Calculated properties

r²SCAN gives MgAlNO in Pmc2₁ an average volume per atom of 11.1 Å³ per atom. isotropic Eliashberg theory in r2SCAN gives Ni₇InAs₂ in I4/mmm a r2SCAN superconducting transition temperature from isotropic Eliashberg theory including any spin-orbit correction of 0.0 K. PBE0 gives Zr_Al-Ti_Al in α-alumina a pair binding energy (energy cost of separating the pair) for Ti_Al (q = +1) + Zr_Al (q = +1) -> (Ti_Al-Zr_Al) (q = +2) of -0.35 eV, a pair binding energy (energy cost of separating the pair) for Ti_Al (q = 0) + Zr_Al (q = +1) -> (Ti_Al-Zr_Al) (q = +1) of 0.12 eV, a pair binding energy (energy cost of separating the pair) for Ti_Al (q = 0) + Zr_Al (q = 0) -> (Ti_Al-Zr_Al) (q = 0) of 1.21 eV, a pair binding energy (energy cost of separating the pair) for Ti_Al (q = -1) + Zr_Al (q = 0) -> (Ti_Al-Zr_Al) (q = -1) of 1.05 eV and a pair binding energy (energy cost of separating the pair) for Ti_Al (q = -1) + Zr_Al (q = -1) -> (Ti_Al-Zr_Al) (q = -2) of 0.67 eV. GGA-PBEsol gives Fe2Pt in P-3m1 (at 10 GPa) a volumetric change of -4.196 %. Boltzmann equation in r2SCAN, with Sn's mass set to 23 predicts that Na₂Sn(C₂O₄)₂ in C2/c (temperature: 300, mass of: Sn, mass: 23.0) has a Tr(κph)/3 at room temperature from the phonon Boltzmann equation at the r2SCAN level, with one atomic species assigned a different mass of 1.03 W/m·K, a lattice thermal conductivity along the most conductive direction at room temperature (BTE, r2SCAN, atomic mass of one element changed) of 1.32 W/m·K, a lattice thermal conductivity along the least conductive direction at room temperature (BTE, r2SCAN, one element's atomic mass modified) of 0.83 W/m·K, a κ_lat anisotropy ratio (max/min) at room temperature from the r2SCAN phonon BTE with mass substitution on a single element of 1.59, an isotopically pure average lattice thermal conductivity at room temperature (r2SCAN, BTE, one element's mass changed) of 1.03 W/m·K and a mean relative phonon linewidth at room temperature (BTE, r2SCAN, one element's mass changed) of 7.35 %. r2SCAN+rVV10 gives the Cl_O defect (4-fold site) in NiCu₃O₆ in Cmmm (1 out of 18) an average DOS within approximately ±0.4 eV of the Fermi level of 0.328 states/eV per atom, a spin polarisation near the Fermi level of -33.88 %, a net spin magnetisation per cell of 9.969 Bohr magnetons and a largest on-site spin moment of 0.930 Bohr magnetons. HSE06, on the structure from r2SCAN+rVV10 predicts that CaGeTe2 in R-3m has a high-frequency dielectric constant (HSE06) of 11.49. r²SCAN gives Ba₃Bi(BO₃)₃ in R3̄ an elastic constant C15 of 8.4 GPa. r²SCAN predicts that the (010) La₂YScO₆ surface in P2₁/c (8.9 Å thick) has a valence band maximum below the vacuum level of 5.60 eV. r²SCAN predicts that Hf₃TiC₂As₂ in P3m1 has a Hf-5d N(EF) per eV per Hf atom of 0.71, a Ti-3d N(EF) per eV per Ti atom of 1.19, a C-2p N(EF) per eV per C atom of 0.11, an As-4s N(EF) per eV per As atom of 0.012 and an As-4p N(EF) per eV per As atom of 0.27. r²SCAN gives SrAu₂O₄ in I4₁/a a mean linear CTE at room temperature of 8.6 ppm/K, an average linear CTE (300–1000 K) of 9.7 ppm/K, a mean linear CTE at room temperature (full QHA) of 8.9 ppm/K, a Grüneisen parameter γ at room temperature of 1.14, a (∂P/∂T)_V at room temperature of 2.6 MPa/K and a volumetric expansion from zero-point vibrations relative to the static lattice of 0.62 % of volume. HSE predicts that Bi₂₄PtAs₇S₄₈ in P1 has a computed band gap of 1.27 eV. PBEsol + spin-orbit coupling gives SrZnSn in P6₃/mmc a plasma frequency along the a axis of 1.9 eV and a plasma frequency ωp along c of 0.92 eV. r²SCAN gives V₂MoGe in P4₂/mmc a density of states at the Fermi level of 0.39 per eV per atom. r2SCAN+rVV10 and r2SCAN gives PtSnSe₄ in P2/m a hole Fröhlich coupling constant of 0.418, a stabilisation energy of the hole polaron of 8.6 meV, a polaron-renormalized hole effective mass of 0.45 m₀ and an average LO phonon energy of 20 meV. r²SCAN gives Ba₂SrSeO₆ in Fm3̄m (at T = 300 K) a median heat-carrier MFP of 5.8 nm, a median group velocity of heat-carrying phonons of 2.4 km/s and a median lifetime of heat-carrying phonons of 3.7 ps. r2SCAN+DMFT at 600 K with a fixed double counting gives Nb₄CrMn₂Be₆ in R3̄m (double counting: fixed, bands: r2scan, kelvin: 600) a magnetic-ion character at the poorer band edge in DMFT, set to 0 if gapless or if a wide band determines the gap of 0.00 %. r²SCAN predicts that Y₅Si₂B₈ in P4/mbm (remark: metallic, and in good metals electrons carry most of the heat) has a B/G ratio of 1.22, a longitudinal sound velocity vL of 7.67 km/s, a S-wave velocity VS of 4.80 km/s, an average speed of sound of 5.29 km/s, a θ_Debye of 651 K and a κph,min of 1.6 W/m·K. r²SCAN gives Ca₅YAu₆ in Immm a plasma energy ħω_p of 5.38 eV, an rms electron group velocity at EF of 6.62 ×10⁵ m/s, a figure of merit ρ0λ of 12.2 ×10⁻¹⁶ Ω m², a lowest Drude plasma frequency of 4.81 eV, a max. plasma freq. of 5.88 eV and a resistivity scaling figure of merit ρλ for the best axis of 10.3 ×10⁻¹⁶ Ω m². r²SCAN gives W₂MnFe₃ in P6₃/mmc an incompressibility of 224 GPa. r2SCAN + spin-orbit coupling predicts that electrons in orthorhombic LaGaO3 in Pnma has a thermopower at room temperature for a doping level of 1e+18 cm⁻³ of -398 μV/K, a thermopower at room temperature for a doping level of 1e+19 cm⁻³ of -208 μV/K and a thermopower at room temperature for a doping level of 1e+20 cm⁻³ of -66 μV/K. r2SCAN+rVV10 predicts that a tetragonal YB₄(100)/hexagonal CaAgAs(0001) junction has a minimum distance across the interface d_min of 2.10 angstrom and an interface dipole of 1.64 eV. HSE06+D3 predicts that CdI2-type nickel dioxide ([112̄0], [11̄00] shear strain component = +1.12%) (remark: doubtful: the k-points may have missed a band edge, or a crossing of bands) has a computed band gap of 2.63 eV. r2SCAN+rVV10 with HSE06 band edges predicts that rhombohedral MgAl₂Se₄(0001)/chalcopyrite MgGeP₂(110) has a valence band offset of MgAl₂Se₄ with respect to MgGeP₂ of 0.33 eV and a conduction band offset of MgAl₂Se₄ with respect to MgGeP₂ of 0.20 eV. r²SCAN gives tristrontium silicate in P4/ncc a specific heat c at room temperature of 0.477 J/g·K. r2SCAN + spin-orbit coupling predicts that Fe₂PtAl in P4/mmm has a magnetization due to electron spin of 1.21 T. r²SCAN gives Zr₆TiN₆H₂ in R3̄m an incompressibility of 237 GPa. r2SCAN + spin-orbit coupling predicts that conduction electrons in CaAg₂PdF₆ in C2/m (remark: The undoped crystal's own electrons and holes change the coefficient by 10 μV/K or more up to 10¹⁸ per cm³ at 900 K, and the second set's often at heavier doping and lower temperature too. Those values hang on the gap, and on giving electrons and holes the same relaxation time. r2SCAN usually makes a gap too narrow. HSE06 gives these bands a gap of 3.35 eV; The electrons are so heavy that they may hop rather than move in bands, which the calculation assumes) has a thermopower at 900 K for a doping level of 1e+18 cm⁻³ of -746 μV/K, a thermopower at 900 K for a doping level of 1e+19 cm⁻³ of -631 μV/K, a thermopower at 900 K for a doping level of 1e+20 cm⁻³ of -433 μV/K and a thermopower at 900 K for a doping level of 1e+21 cm⁻³ of -229 μV/K. r²SCAN gives Ca₃TaAs₃O in Pnma an average Bader volume of Ca of 14.3 Å3, an average Bader volume of Ta of 16.7 Å3, an average Bader volume of As of 39.6 Å3 and an average Bader volume of O of 17.1 Å3. r²SCAN gives Ag₃RuF₇ in Cm an elastic constant C11 of 71.6 GPa, an elastic constant C12 of 42.8 GPa, an elastic constant C13 of 40.7 GPa, an elastic constant C22 of 57.2 GPa, an elastic constant C23 of 39.4 GPa and an elastic constant C33 of 90.6 GPa. r²SCAN gives TiFeRhPt in I-4m2 a main component Vzz of the EFG tensor at Ti of -1.09 ×10²¹ V/m², a η of the EFG at Ti of 0.00, a magnitude of e²qQ/h at the Ti site of 6.51 MHz, a highest zero-field quadrupole resonance frequency of the Ti nuclei of 1.40 MHz, a main component Vzz of the EFG tensor at Fe of 5.75 ×10²¹ V/m² and a η of the EFG at Fe of 0.00. r2SCAN+rVV10 gives C₁₆H₂₀NiO₁₀ in P1̄ an electron effective mass of 1.60 m₀.